Computed values

* NiRhZnAl (space group No. 216): r2SCAN unscreened Drude plasma frequency ħω_p 5.67 eV, lowest plasmon excitation energy 19.37 eV, Q_LSP (−ε′/ε″) at 633 nm 0.20, solar absorptance of an opaque sample 40 %, luminous transmittance T_lum for a 10 nm thin film 31 %, mean imaginary part of the interband dielectric function from 800 to 2500 nm 22
* LaCuOS (space group No. 129), N atom occupying a S lattice site, optimal growth conditions for forming the defect: r²SCAN with HSE06 band edges (remark: further charges may be stable) defect formation energy ΔHD,q (q = 0, EF = EV) 3.83 eV, defect formation energy ΔHD,q (q = -1, EF = EV) 4.88 eV
* HfTiZnGa (space group No. 119): PET-MAD-S 1.6 (machine-learned potential) lowest optical phonon frequency at Γ (imaginary shown as negative) 142.6 cm^-1
* Ba₃Bi₂FeO₉ (space group No. 164), 300 K: r²SCAN+U (remark: metallic, and in good metals electrons carry most of the heat; the lattice part leaves out scattering by electrons, so may be too high) lattice contribution to the thermal conductivity along a within one grain of size 100 nm 2.2 W/mK, b-axis κph within one 100 nm crystallite 2.2 W/mK, grain-interior phonon thermal conductivity parallel to c at 100 nm grain size 1.9 W/mK
* ordered FeSi₀.₇₅Ge₀.₂₅ (space group No. 229): r2SCAN maximum phonon frequency at Γ (simulation cell) 387.4 cm^-1, mixing energy relative to FeSi and FeGe in the Pm3̄m structure 34.81 meV/atom
* ordered WSe₁.₅S₀.₅ (space group No. 187), 600 K: r²SCAN+rVV10 lattice thermal conductivity 25 W/mK, lattice thermal conductivity κl in the absence of isotopic disorder 27 W/mK, lattice thermal conductivity including grain-boundary scattering (100 nm grains) 13 W/mK, thermal diffusivity due to phonons 13 mm²/s, CV/V 2.02 MJ/(m³ K), heat-capacity-weighted phonon–phonon linewidth in per cent of frequency 0.45
* calcium ferrite-type SrSc₂O₄: r2SCAN hole mass along the a-axis 2.1 m_0, hole effective mass along the c axis 2.1 m_0, m*h,b 3.3 m_0
* ZrC5H5Br3 (space group P-1), electrons: HSE06 with spin–orbit coupling (remark: The electrons are so heavy that they may hop rather than move in bands, which the calculation assumes) S (300 K, doping 1e+18 cm⁻³) -766 μV K⁻¹, S (300 K, doping 1e+19 cm⁻³) -568 μV K⁻¹, S (300 K, doping 1e+20 cm⁻³) -369 μV K⁻¹, S (300 K, doping 1e+21 cm⁻³) -166 μV K⁻¹